Simulation summary

CoF3 [Pnma]
functional: HSE06 fit to orders, Monte Carlo
remark: classical, and 529 K with the quantum factor
T_N from exchange constants fitted to HSE06 energies of spin configurations: 352 K
lab value: CoF3 (R-3c): Néel temperature 460 K (Mössbauer spectroscopy)